First-principles data

crystal & symmetry & case & functional & remark & result \\
\hline
CrB3 & R-3m & - & DFT (r2SCAN) & - & mean atomic volume 7.9 Å^3/atom \\
RbSrCO3F & P-6m2 & +1% biaxial strain in the (10-10) plane & hybrid DFT (HSE06) & - & calculated minimum direct energy gap 5.915 eV \\
GdZnSbO & P4/nmm & - & DFT (r2SCAN) & - & T_MFA 13 K; asymptotic Curie temperature -30 K; magnon bandwidth 0.99 meV; maximum magnon propagation speed 0.24 km s⁻¹ \\
HfRhIrZn & F-43m & - & DFT (r2SCAN) & - & L* value 74; redness (a*) 9; CIE b* 4; chroma in the CIE L*a*b* colour space 10 \\
La2CoNi & Amm2 & - & DFT (r2SCAN) & - & nearest-neighbour bond length d(Co–Ni) 2.44 Å; nearest-neighbour bond length d(La–Ni) 2.92 Å; nearest-neighbour bond length d(La–Co) 2.98 Å \\
hafnium diselenide & R-3m & - & r2SCAN with spin–orbit coupling & The undoped crystal's own electrons and holes change the coefficient by 10 μV/K or more up to 10¹⁸ per cm³ at 600 K and up to 10¹⁹ at 900 K, and the second set's often at heavier doping and lower temperature too. Those values hang on the gap, and on giving electrons and holes the same relaxation time. r2SCAN usually makes a gap too narrow. HSE06 gives these bands a gap of 0.83 eV & σ/τ (undoped, 300 K) 0.00010 ×10¹⁸ per Ω m s; σ/τ (undoped, 600 K) 0.049 ×10¹⁸ per Ω m s; σ/τ (undoped, 900 K) 0.51 ×10¹⁸ per Ω m s \\
rhodium diarsenide & P21/c & Se(As), site 4e at 0.34 0.63 0.13 & r2SCAN with HSE06 band edges & further charges may be stable & transition level ε(+/0) measured from the VBM 0.71 eV; transition level ε(+/0) measured down from the CBM 0.01 eV \\
KPbIF2 & Cmcm & - & hybrid DFT (HSE06) & - & calculated bandgap 4.15 eV \\
Mg3ZnO4 & Cmmm & -2% biaxial strain in the (001) plane & B3LYP & - & calculated minimum direct energy gap 5.991 eV \\
Al5C3N & P63mc & - & HSE06 with spin–orbit coupling & - & S_undoped(900 K) -614 uV/K \\
Rh6Sn3B2Bi2 & P-62m & - & DFT (r2SCAN) & - & mean atomic volume 17.5 Å^3/atom \\
Hf9TiIn2 & P4/mmm & neutral Ti(In), 24-atom cell, from the pure elements & hybrid DFT (HSE06) & doubtful: it includes the strain energy of another functional's geometry & E_f 1.24 eV \\
CaAgGe & Pnma & - & DFT (r2SCAN) & - & volumetric mass density 5.67 g cm⁻³; ΔE vs. competing phases 40 meV atom⁻¹; energy of cohesion 3.44 eV per atom; total density of states (TDOS) at EF 0.46 per eV per atom \\
Ca2Pt4AgGa3 & P-4m2 & neutral Va(Pt) (site 3 of 3), 40-atom cell & DFT-PBEsol & - & electronic DOS in a window of about ±0.4 eV centered on the Fermi energy 0.361 states/eV per atom \\
BaFe2S3 & Pm & - & DFT (r2SCAN) & - & elastic stiffness constant C44 22.3 GPa; elastic stiffness constant C55 14.8 GPa; elastic stiffness constant C66 21.8 GPa; elastic stiffness constant C15 5.0 GPa; elastic stiffness constant C25 2.6 GPa; elastic stiffness constant C35 4.6 GPa \\
MgCoSb & R-3m & - & DFT (r2SCAN) & - & mean atoms-in-molecules (AIM) basin volume for Mg 6.0 Å³; mean atoms-in-molecules (AIM) basin volume for Co 15.9 Å³; mean atoms-in-molecules (AIM) basin volume for Sb 32.1 Å³ \\
EuMgF4 & Cmcm & - & DFT (r2SCAN) & has imaginary modes & phonon ω_min (imaginary modes negative) -111 1/cm; max. phonon frequency 651 1/cm; highest long-wavelength LO phonon frequency ωLO 651 1/cm \\
stannite Cu2HgSiTe4 & - & - & DFT (r2SCAN) & - & E_f -0.15 eV per atom \\
Eu2(CN2)Cl2 & C2/m & at 600 K & DFT (r2SCAN) & - & lattice contribution to the thermal conductivity parallel to a 2.2 W/m-K; lattice thermal conductivity κl in the b direction 1.8 W/m-K; lattice thermal conductivity κl in the c direction 1.4 W/m-K \\
LiSr3NbO6 & R-3c & - & DFT (r2SCAN) & - & energy above the convex hull 0.0 meV atom⁻¹; energy of cohesion 5.78 eV per atom; volumetric mass density 4.92 g cm⁻³ \\
Sr10MnRu4O20 & I4/mmm & - & DFT (r2SCAN) & the magnetic order is undecided & maximum atomic magnetic moment μ_max 2.70 μB; saturation magnetization 0.00 T; spin polarization ratio at the Fermi energy (absolute value) 0.00 %; energy of the lowest non-ferromagnetic order relative to the ferromagnetic state -1 meV per magnetic atom \\
yttrium pyrogermanate & C2/m & gap: G0W0 & the Bethe-Salpeter equation (on r2SCAN's bands, from G0W0's gap) & - & calculated lowest dipole-allowed excitonic transition energy (using the G_0W_0 gap) 6.19 eV \\
TiV2Mo & Fm-3m & - & PET-OMAD-S (machine-learned potential) & - & longitudinal wave velocity of the polycrystalline aggregate 5.229 km s⁻¹; transverse wave speed cT in a polycrystalline solid 1.776 km s⁻¹; Debye temperature (elastic) 248.5 K \\
ZrTi2N4 & Cmcm & - & r2SCAN with spin–orbit coupling & The undoped crystal's own electrons and holes change the coefficient by 10 μV/K or more up to 10²¹ per cm³ at 300 K, up to 10²¹ at 600 K and up to 10²¹ at 900 K, and the second set's often at heavier doping and lower temperature too. Those values hang on the overlap, and on giving electrons and holes the same relaxation time. r2SCAN can close a real gap. HSE06 gives these bands no gap & intrinsic Seebeck coefficient along the c axis at 300 K 19 uV/K; intrinsic Seebeck coefficient along the c axis at 600 K 33 uV/K; intrinsic Seebeck coefficient along the c axis at 900 K 41 uV/K \\